First-principles data

| Crystal | Space group | Theory | Result |
|---|---|---|---|
| RbCsSe | F-43m | HSE06 | unit-cell volume 567.1 Å³; number of atoms in the cell 12 |
| ZnTiCS | R3m | PBE | unit-cell volume (hexagonal axes) 202.0 Å³; number of atoms in the cell 12 |
| face-centered cubic Al | - | WC | unit-cell volume (4 atoms) 64.91 Å³; volume per atom 16.23 Å³ |
| CeBr3F | Pmma | r2SCAN+rVV10 | unit-cell volume 266.9 Å³; number of formula units Z 2 |
| Li2RbSbBr6 | R-3 | PET-OMAD-S (machine-learned potential) | unit-cell volume (hexagonal axes) 1001 Å³; number of atoms in the cell 30; volume per atom 33.38 Å³ |
| NbZr3Se8 | R-3m | r2SCAN+rVV10 | unit-cell volume (hexagonal axes) 911.5 Å³; number of formula units Z 3; volume per atom 25.32 Å³ |
| C17H10F5FeNO | P21 | r2SCAN+rVV10 | unit-cell volume (Z = 2) 679.7 Å³ |
| TaBaNaSe4 | P21/m | r2SCAN+rVV10 | unit-cell volume (14 atoms) 420.1 Å³ |